DFT results

We ran r2SCAN+U on MgCrF4 [C2/c, #15] and found that its mean Bader atomic volume of magnesium is 4.6 Å^3, its mean Bader atomic volume of chromium is 11.2 Å^3 and its mean Bader atomic volume of fluorine is 13.8 Å^3.
We ran r2SCAN on Fe3Ge [Pm-3n] and found that its mean Bader atomic volume of iron is 11.4 Å^3 and its mean Bader atomic volume of germanium is 15.3 Å^3.
We ran r2SCAN on CaMg2Ag3 [P4/mmm, #123] and found that its mean Bader atomic volume of calcium is 14.7 Å^3, its mean Bader atomic volume of magnesium is 6.7 Å^3 and its mean Bader atomic volume of silver is 31.3 Å^3.
We ran r2SCAN+rVV10 on KHoIn2I6 [R3, #146] and found that its mean Bader atomic volume of potassium is 22.2 Å^3, its mean Bader atomic volume of holmium is 16.9 Å^3, its mean Bader atomic volume of indium is 34.1 Å^3 and its mean Bader atomic volume of iodine is 53.4 Å^3.